First-principles data

SiO2 (#15) | non-SCC DFTB (tight binding) | volume of the conventional unit cell: 333.6 Å³ | number of atoms in the cell: 24